## La2Pd4SbAs3 (P-4m2)
DFT-r2SCAN results
R(450 nm): 45 %
R(550 nm): 46 %
R(633 nm): 44 %
R(650 nm): 44 %

## LaAu2ZnGe (I-4m2)
DFT-r2SCAN results
absorption cross section per unit volume of a small sphere in water from 400 to 700 nm: 18 μm²/μm³
absorption cross section per unit volume of a small sphere in water from 700 to 1350 nm: 4.7 μm²/μm³